Zr₂NiRuBi₂ in I4̄2d
functional: r2SCAN
averaged LO-phonon energy ELO: 29 meV